| formula | symmetry | functional | result |
|---|---|---|---|
| CdNiF4 | No. 65 | r²SCAN+U | ΔE_hull 49 meV per atom; volumetric mass density 5.20 g/cm3 |
| MgGeSiO5 | No. 15 | r2SCAN meta-GGA | ΔE_hull 47 meV per atom; cohesive energy (E_coh) 5.61 eV/atom; volumetric mass density 4.00 g/cm3 |
| Nb2Se9 | No. 2 | r²SCAN+rVV10 | ΔE_hull 0.0 meV per atom; cohesive energy (E_coh) 4.03 eV/atom; volumetric mass density 5.21 g/cm3 |
| FrHI4 | No. 2 | r²SCAN+rVV10 | ΔE_hull 17 meV per atom; volumetric mass density 4.94 g/cm3; formation energy with SOC -0.596 eV/atom |
| FrAgPuSe3 | No. 63 | r²SCAN+rVV10 | ΔE_hull 0.0 meV per atom; volumetric mass density 7.34 g/cm3; formation energy with SOC -1.321 eV/atom |
| Na3TlBi2Se6 | No. 12 | r²SCAN+rVV10 | ΔE_hull 11 meV per atom; cohesive energy (E_coh) 3.04 eV/atom; volumetric mass density 6.22 g/cm3; formation energy with SOC -0.733 eV/atom |
| CsBePaS4 | No. 11 | r²SCAN+rVV10 | ΔE_hull 39 meV per atom; cohesive energy (E_coh) 5.04 eV/atom; volumetric mass density 4.85 g/cm3; formation energy with SOC -1.643 eV/atom |
| LiCe5S8 | No. 82 | r2SCAN meta-GGA | ΔE_hull 15 meV per atom; cohesive energy (E_coh) 5.53 eV/atom; volumetric mass density 4.99 g/cm3 |